Computed values

Within r²SCAN+rVV10, orthorhombic AlHg2KS4 [I222] is found to have a magnitude of C_Q(Al) of 0.614 MHz, a frequency of the uppermost Al NQR line of 0.183 MHz, a principal component of the electric field gradient at the sulfur site of 13.1 ×10²¹ V/m², a η of the EFG at S of 0.75, a magnitude of C_Q(S) of 22.0 MHz and a frequency of the uppermost S NQR line of 12.0 MHz.
Within r²SCAN+U, Ba2VO4 [I4/mmm] is found to have a magnitude of C_Q(V) of 1.54 MHz and a frequency of the uppermost V NQR line of 0.330 MHz.
Within r2SCAN, orthorhombic InMg2Pd2 [Immm] is found to have a magnitude of C_Q(Pd) of 140 MHz, a frequency of the uppermost Pd NQR line of 37.5 MHz, a principal component of the electric field gradient at the indium site of 22.3 ×10²¹ V/m², a η of the EFG at In of 0.69, a magnitude of C_Q(In) of 416 MHz and a frequency of the uppermost In NQR line of 66.5 MHz.
Within r2SCAN, monoclinic Ca2Cu2Ir [C2/c] is found to have a magnitude of C_Q(Cu) of 32.2 MHz and a frequency of the uppermost Cu NQR line of 16.3 MHz.